Calculated properties

We ran B3LYP on zircon gadolinium vanadate and found that its conventional cell volume is 337.9 Å³ and its number of formula units Z is 4. When gallium telluride (GaTe) [R3m] is calculated with rev-vdW-DF2, the cell volume V (hexagonal axes) is 368.0 Å³ and the number of atoms in the cell is 12. When europium disilicide (EuSi2) [I4/mmm] is calculated with HSE06, the cell volume (6 atoms) is 156.1 Å³ and the volume per atom is 26.02 Å³. When L21 Ni2MnGa is calculated with PBE, the unit cell volume is 195.5 Å³ and the number of formula units Z is 4. We ran HSE12s on La2MgScNi4Ga4 [C2/m] and found that its volume of the unit cell is 442.7 Å³ and its number of atoms in the cell is 24. When ZnSbS [Pnma] is calculated with PBEsol, the volume of the conventional unit cell (12 atoms) is 300.1 Å³. We ran r2SCAN+rVV10 on InCu7O4 [P2/m] and found that its volume of the conventional unit cell (Z = 1) is 167.3 Å³. When Y2FeAl4Ge2 [I4/mmm] is calculated with optPBE-vdW, the cell volume V (Z = 2) is 339.1 Å³. We ran LDA on AgHg2InSe2S2 [Cm] and found that its unit-cell volume (Z = 2) is 409.4 Å³. We ran PBEsol on Pt4Cu2InGa [I4/mmm] and found that its cell volume is 232.4 Å³ and its number of formula units Z is 2. We ran PBE on B2 GaNi [Pm-3m] and found that its volume of the unit cell is 24.85 Å³, its number of atoms in the cell is 2 and its volume per atom is 12.43 Å³. When Ba2Ru3O8 [C2/m] is calculated with PET-OMat-S (machine-learned potential), the volume of the unit cell (Z = 2) is 397.3 Å³ and the volume per atom is 15.28 Å³. We ran r²SCAN on CeReB4 [Pbam] and found that its conventional cell volume (Z = 4) is 256.3 Å³. We ran r²SCAN on LiTbO2 [C2/m] and found that its conventional cell volume (24 atoms) is 312.2 Å³. We ran PBE+D3(BJ) on Al2NP [P-6m2] and found that its volume of the conventional unit cell (Z = 1) is 76.91 Å³. When KRhO2 [P-3m1] is calculated with HSE06, the unit cell volume (Z = 1) is 50.96 Å³. When CaAl [P63/mmc] is calculated with r²SCAN, the unit cell volume (8 atoms) is 254.4 Å³ and the volume per atom is 31.79 Å³. We ran r²SCAN on MnPt6Au [P4/mmm] and found that its volume of the unit cell (Z = 1) is 123.0 Å³ and its volume per atom is 15.38 Å³. When Ni4Zn3Si [P4/mmm] is calculated with r²SCAN, the unit cell volume (8 atoms) is 91.36 Å³ and the volume per atom is 11.42 Å³. We ran rev-vdW-DF2 on Mo4S5SeTe2 [Cm] and found that its conventional cell volume is 485.6 Å³ and its number of formula units Z is 2. When Nb5Cu [Cmmm] is calculated with HSE06, the volume of the conventional unit cell (Z = 2) is 202.8 Å³. When B2 ScAl is calculated with r²SCAN, the volume of the conventional unit cell (Z = 1) is 38.24 Å³. When NiCuIn [P3m1] is calculated with PBEsol, the unit cell volume is 167.2 Å³, the number of formula units Z is 4 and the volume per atom is 13.94 Å³. We ran HSE06 on IrNiGe4 [P4/mmm] and found that its conventional cell volume (6 atoms) is 96.69 Å³.